Calculated properties

Co1 Cu1 Ru2 (space group P4/mmm) was studied in PBEsol (remark: another spin order may be lower), where its net magnetic moment equals 0.82 μB per formula unit.
Ag1 B1 Hf2 O6 (space group Pc) was studied in r2SCAN, where its net magnetic moment equals 0.00 μB per formula unit.